DFT results

| crystal | space group | functional | result |
|---|---|---|---|
| orthorhombic Mn₂SiB | No. 31 | DFT (PBEsol) | cell volume V (8 atoms) 80.12 Å³ |
| PdIn | R-3m | DFT (r2SCAN) | cell volume V (hexagonal axes, 6 atoms) 104.7 Å³ |
| trigonal CdZnSeTe | No. 156 | DFT (PBEsol) | cell volume V 112.3 Å³; number of atoms in the cell 4 |
| LiY2CuTe4 | P3m1 | r2SCAN+rVV10 | cell volume V (8 atoms) 234.5 Å³ |